DFT results

At the r²SCAN level, Y3AlSe6 (space group Cmc21) (remark: signs depend on the cell's orientation) shows a frequency-doubling coefficient d33 of -11.6 pm/V, a frequency-doubling coefficient d32 of 8.22 pm/V and a frequency-doubling coefficient d31 of 7.24 pm/V.
According to r²SCAN, TeOF₂ (space group P2₁) (remark: signs depend on the cell's orientation) has a frequency-doubling coefficient d22 of -1.37 pm/V, a frequency-doubling coefficient d23 of -1.00 pm/V, a frequency-doubling coefficient d14 of 0.84 pm/V and a frequency-doubling coefficient d16 of -0.05 pm/V.
According to r²SCAN, Ba₃B₂N₄ (barium nitridoborate) (space group P2₁2₁2₁) (remark: signs depend on the cell's orientation) has a frequency-doubling coefficient d14 of 0.04 pm/V.
At the r²SCAN level, SrPdTeO₆ (space group P312) (remark: signs depend on the cell's orientation) shows a frequency-doubling coefficient d22 of 11.2 pm/V.
At the r²SCAN level, ordered Cd₀.₂₅Zn₀.₇₅Se (space group P-4m2) (remark: signs depend on the cell's orientation) shows a frequency-doubling coefficient d31 of -24.4 pm/V.
According to r²SCAN, LiH2PO4 (space group Pna21) (remark: signs depend on the cell's orientation) has a frequency-doubling coefficient d33 of -0.29 pm/V, a frequency-doubling coefficient d31 of -0.26 pm/V and a frequency-doubling coefficient d32 of -0.20 pm/V.
According to r²SCAN, Ag₂AsPSe₄ (space group P1) (remark: signs depend on the cell's orientation) has a frequency-doubling coefficient d23 of 13.1 pm/V, a frequency-doubling coefficient d32 of -11.2 pm/V, a frequency-doubling coefficient d16 of 3.20 pm/V and a frequency-doubling coefficient d12 of -1.97 pm/V.
According to r²SCAN, ordered Ge₀.₅Si₀.₅S₂ (space group I-4) (remark: signs depend on the cell's orientation) has a frequency-doubling coefficient d14 of 18.4 pm/V and a frequency-doubling coefficient d31 of -8.76 pm/V.
According to r²SCAN, alpha-lead(II) orthovanadate (remark: signs depend on the cell's orientation) has a frequency-doubling coefficient d16 of 4.42 pm/V, a frequency-doubling coefficient d22 of -4.06 pm/V, a frequency-doubling coefficient d14 of -1.69 pm/V and a frequency-doubling coefficient d23 of -0.30 pm/V.
At the r²SCAN level, Lu5Y3O12 (space group I212121) (remark: signs depend on the cell's orientation) shows a frequency-doubling coefficient d14 of 0.15 pm/V.
At the r²SCAN level, γ-lithium iodate (remark: signs depend on the cell's orientation) shows a frequency-doubling coefficient d31 of -5.46 pm/V, a frequency-doubling coefficient d32 of -4.50 pm/V and a frequency-doubling coefficient d33 of -4.00 pm/V.
At the r²SCAN level, ordered Mg₀.₅Zn₀.₅Te₀.₅Se₀.₅ (space group R3m) (remark: signs depend on the cell's orientation) shows a frequency-doubling coefficient d22 of 17.7 pm/V, a frequency-doubling coefficient d33 of -16.2 pm/V and a frequency-doubling coefficient d31 of 8.04 pm/V.